First-principles data

compound & symmetry & system & functional & remark & result & measured \\
\hline
tantalum monoarsenide & I41md & - & r²SCAN+rVV10 & - & density ρ 12.35 g/cm^3; atomization energy per atom 6.36 eV atom⁻¹; density of states at the Fermi level 0.044 per eV per atom & - \\
juangodoyite Na2Cu(CO3)2 & - & - & r²SCAN+U & - & density ρ 3.01 g/cm^3; decomposition energy ΔEd (compound minus competing phases) -28 meV per atom & density = 2.984 g/cm³ (juangodoyite, powder, calculated from X-ray cell) \\
Ti2Bi2N & R-3m & - & vdW-DF-cx & - & density ρ 9.13 g/cm^3; decomposition energy ΔEd (compound minus competing phases) 54 meV per atom; density of states at the Fermi level 0.51 per eV per atom & - \\
Zr2MnVPt4 & Cmmm & - & DFT-r2SCAN & - & density ρ 13.46 g/cm^3; mean nearest-neighbour distance 2.834 angstrom; lattice parameter along the a axis 5.814 angstrom; cell parameter along the b axis 7.844 angstrom; lattice parameter c 5.780 angstrom; avg. NN distance at the Zr site (12 neighbors) 2.857 angstrom & - \\
Ag8Mo3O12(AsO4) & P-4m2 & - & DFT-r2SCAN & - & density ρ 6.31 g/cm^3; decomposition energy ΔEd (compound minus competing phases) 23 meV per atom; atomization energy per atom 4.31 eV atom⁻¹; density of states at the Fermi level 0.31 per eV per atom & - \\
Sc5MgIn3 & P63/mcm & - & DFT-r2SCAN & - & density ρ 4.81 g/cm^3; decomposition energy ΔEd (compound minus competing phases) -14 meV per atom; atomization energy per atom 3.69 eV atom⁻¹; density of states at the Fermi level 0.49 per eV per atom & - \\
sodium hexafluorophosphate & Fm-3m & - & DFT-r2SCAN & - & density ρ 2.39 g/cm^3; decomposition energy ΔEd (compound minus competing phases) 8 meV per atom; atomization energy per atom 4.17 eV atom⁻¹ & density = 2.369 g/cm³ (298 K) \\
K2NaInSb2 & Cmce & - & DFT-r2SCAN & - & density ρ 3.74 g/cm^3; decomposition energy ΔEd (compound minus competing phases) -67 meV per atom; atomization energy per atom 2.35 eV atom⁻¹ & K2NaInSb2 (phase not stated): density = 3.784 g/cm³ (calculated from X-ray cell) \\
amorphous Si64La29Ti7 oxide & - & - & a learned potential & - & density ρ 3.568 g/cm^3; atomic density (N) 67.195 atoms/nm³; mean coordination number (CN) of cations 4.919 & - \\
Sr2RhPd3Sb4 & P-4m2 & - & DFT-r2SCAN & - & density ρ 7.75 g/cm^3 & - \\
HfIr2Si2 & I4/mmm & - & DFT-r2SCAN & - & density ρ 13.43 g/cm^3; mean nearest-neighbour distance 2.461 angstrom; lattice parameter along the a axis 3.955 angstrom; lattice parameter c 9.788 angstrom; avg. NN distance at the Ir site (4 neighbors) 2.373 angstrom & - \\
SrRhBi2 & Cmcm & - & r²SCAN+rVV10 & - & density ρ 8.94 g/cm^3 & - \\
Hg2GeSe4 & I-4 & - & r²SCAN+rVV10 & - & density ρ 7.09 g/cm^3; decomposition energy ΔEd (compound minus competing phases) -15 meV per atom; atomization energy per atom 2.61 eV atom⁻¹ & density = 7.2 g/cm³ (tetragonal, low-temperature modification, calculated from X-ray cell) \\
non-crystalline Sn0.14Ge0.17Se0.69 & - & - & r²SCAN+rVV10 & a learned potential made the glass & density ρ 4.521 g/cm^3; Young's modulus (Y) 16.987 GPa; mean coordination 2.617; mean bond length ⟨d⟩ 2.459 angstrom; formation energy per atom -0.222 eV atom⁻¹ & - \\
non-crystalline silicon aluminum calcium oxynitride (Al/(Si+Al+Ca) = 0.27, Ca/(Si+Al+Ca) = 0.11, N/(N+O) = 0.37) & - & - & r²SCAN+rVV10 & a learned potential made the glass & density ρ 2.87 g/cm^3 & - \\
Li4TaNb3O12 & R3 & - & DFT-r2SCAN & - & density ρ 5.34 g/cm^3; decomposition energy ΔEd (compound minus competing phases) 1 meV per atom; atomization energy per atom 6.22 eV atom⁻¹ & - \\
LaYCd6 & P4/mmm & 1 + 1 superlattice & DFT-PBEsol & - & density ρ 8.154 g/cm^3; mean nearest-neighbour distance 3.080 angstrom; lattice parameter along the a axis 5.044 angstrom; lattice parameter c 7.223 angstrom; avg. distance from Y to its 8 NNs 3.057 angstrom; avg. distance from La to its 8 NNs 3.147 angstrom & - \\
CsTa8B2Te8 & P4/m & - & DFT-r2SCAN & - & density ρ 8.59 g/cm^3; atomization energy per atom 5.61 eV atom⁻¹; density of states at the Fermi level 0.429 per eV per atom & - \\
CoGaNbO6 & C2 & - & r²SCAN+U & - & density ρ 5.45 g/cm^3 & - \\
Fe3GaN & R-3m & - & DFT-r2SCAN & - & density ρ 7.49 g/cm^3; decomposition energy ΔEd (compound minus competing phases) 175 meV per atom; atomization energy per atom 4.41 eV atom⁻¹; density of states at the Fermi level 0.19 per eV per atom & - \\
TbNi3Cu2 & P6/mmm & - & DFT-r2SCAN & - & density ρ 9.38 g/cm^3; decomposition energy ΔEd (compound minus competing phases) 6 meV per atom; density of states at the Fermi level 0.65 per eV per atom & - \\
MoPd12 & Im-3 & - & DFT-r2SCAN & - & density ρ 11.32 g/cm^3; decomposition energy ΔEd (compound minus competing phases) 78 meV per atom; atomization energy per atom 4.20 eV atom⁻¹; density of states at the Fermi level 0.86 per eV per atom & - \\
non-crystalline hafnium silicon zirconium oxynitride (Si/(Hf+Si+Zr) = 0.2, Zr/(Hf+Si+Zr) = 0.16, N/(N+O) = 0.12) & - & - & r²SCAN+rVV10 & a learned potential made the glass & density ρ 7.58 g/cm^3 & - \\
ZnScZr2N2 & P63/mmc & - & DFT-r2SCAN & - & density ρ 6.07 g/cm^3; decomposition energy ΔEd (compound minus competing phases) 133 meV per atom; atomization energy per atom 5.81 eV atom⁻¹; density of states at the Fermi level 0.41 per eV per atom & - \\
Hf3Mn2Co & P4/mmm & - & revTPSS & - & density ρ 12.82 g/cm^3; density of states at the Fermi level 0.68 per eV per atom & - \\
Na2CuP & Cmcm & - & r²SCAN+rVV10 & - & density ρ 3.05 g/cm^3; decomposition energy ΔEd (compound minus competing phases) -39 meV per atom; atomization energy per atom 2.94 eV atom⁻¹ & - \\
Ga2Sb2S & P-6m2 & - & rev-vdW-DF2 & - & density ρ 4.51 g/cm^3; decomposition energy ΔEd (compound minus competing phases) 273 meV per atom; density of states at the Fermi level 0.10 per eV per atom & - \\
non-crystalline Ta0.67Nb0.24La0.09O2.41 & - & - & r²SCAN+rVV10 & a learned potential made the glass & density ρ 6.879 g/cm^3; Young's modulus (Y) 96.687 GPa; cation coordination number (mean) 6.000; mean bond length ⟨d⟩ 2.041 angstrom; formation energy per atom -3.059 eV atom⁻¹ & - \\
SrAu4S3 & R-3c & - & DFT-r2SCAN & - & density ρ 8.88 g/cm^3; atomization energy per atom 3.70 eV atom⁻¹; density of states at the Fermi level 0.174 per eV per atom & - \\
Mg16PS15 & Fmm2 & - & r²SCANh & - & density ρ 2.05 g/cm^3; decomposition energy ΔEd (compound minus competing phases) 86 meV per atom & - \\
La3Mg4Sb5O21 & P1 & - & DFT-r2SCAN & - & density ρ 5.80 g/cm^3; decomposition energy ΔEd (compound minus competing phases) 36 meV per atom; atomization energy per atom 5.20 eV atom⁻¹ & - \\
NaTiW3Si8N16 & P-6m2 & - & r²SCAN+rVV10 & - & density ρ 5.51 g/cm^3; decomposition energy ΔEd (compound minus competing phases) 55 meV per atom; atomization energy per atom 6.25 eV atom⁻¹; density of states at the Fermi level 0.14 per eV per atom & - \\